[r²SCAN+U] Fe(SeO3)F (P21/c): total spin moment = 0.00 μB/formula unit
[r²SCAN] MoOsSi (Pnma): net moment = 0.00 μB/formula unit
[r²SCAN] Er3Pt (Pnma) (remark: 4f moments left out; the magnetic order is undecided): magnetic moment per formula unit = 0.42 μB
[HSEsol] CsTlWO4 (Pnma): net magnetic moment = 0.00 μB per formula unit
[r²SCAN] MgTeO4 (P21/c): magnetic moment = 0.00 μB/formula unit
[r²SCAN+rVV10] Sr6HfSe8 (Fm-3m): net moment = 0.00 μB/formula unit
[r²SCANh] Ta2NbO8 (C2/m): total spin moment per formula unit = 0.00 μB
[r²SCAN+rVV10] In2GeSe4 (I222): total spin moment per formula unit = 0.00 μB